We ran r²SCAN on orthorhombic In2AuNi2Cu (No. 65) and found that its volume of the unit cell (Z = 2) is 204.6 Å³ and its volume per atom is 17.05 Å³.
When orthorhombic Mo2Nb (No. 69) is calculated with PET-OMat-S (machine-learned potential), the volume of the unit cell (12 atoms) is 198.6 Å³.
When Ti2Ni3Ge (P63/mmc) is calculated with r²SCAN, the unit cell volume is 153.6 Å³ and the number of atoms in the cell is 12.
We ran GGA-PBEsol on MgCuP (P4/nmm) and found that its cell volume (6 atoms) is 88.72 Å³.
When monoclinic GaAl3S6 (No. 8) is calculated with r²SCAN, the unit cell volume is 481.0 Å³ and the number of atoms in the cell is 20.
When tetragonal indium zinc sulfide (ZnIn2S4) (No. 82) is calculated with GGA-PBE, the unit cell volume (Z = 2) is 349.6 Å³.
When Pb2HfTiO6 (P4mm) is calculated with GGA-PBE, the volume of the conventional unit cell is 139.9 Å³ and the number of formula units Z is 1.
When cubic Na2KP (No. 225) is calculated with r²SCAN, the unit-cell volume (16 atoms) is 367.0 Å³.
We ran r²SCAN+rVV10 on WRu2Ni (P4/mmm) and found that its cell volume (4 atoms) is 52.76 Å³.
When triclinic CdAgCaO3 (No. 2) is calculated with r²SCAN, the unit-cell volume is 159.4 Å³ and the number of formula units Z is 2.
When Zn3HgS4 (P-43m) is calculated with GGA-PBE, the unit-cell volume is 173.5 Å³ and the number of formula units Z is 1.
When Sr3Cu2RuO9 (P-3m1) is calculated with r²SCAN+U, the cell volume V is 175.7 Å³ and the number of atoms in the cell is 15.
We ran GGA-PBEsol on ZrTiSi4 (C2/m) and found that its unit-cell volume is 363.4 Å³ and its number of atoms in the cell is 24.
We ran LDA on tetragonal gallium orthophosphate (GaPO4) (No. 82) and found that its cell volume V (Z = 2) is 159.0 Å³.
We ran PET-OMat-S (machine-learned potential) on NbSiC2 (P-4m2) and found that its volume of the conventional unit cell (Z = 1) is 49.96 Å³.
We ran MACE-MPA-0 (machine-learned potential) on hexagonal Ti2Si (No. 189) and found that its volume of the conventional unit cell (9 atoms) is 140.3 Å³.